Compound; Symmetry; System; Functional; Remark; Result
Mg2HfO4; C2/m; -; r2SCAN with HSE06 band edges; only lower bounds; "p-type Fermi-level pinning energy relative to the valence band maximum 1.74 eV; n-type doping limit below the CBM -0.14 eV"
Na2 O2; P-62m; electron transport; r2SCAN+SOC; -; "Seebeck coefficient S at T = 600 K and doping concentration 1e+18 cm⁻³ -567 μV/K; Seebeck coefficient S at T = 600 K and doping concentration 1e+19 cm⁻³ -370 μV/K; Seebeck coefficient S at T = 600 K and doping concentration 1e+20 cm⁻³ -184 μV/K; Seebeck coefficient S at T = 600 K and doping concentration 1e+21 cm⁻³ -63 μV/K"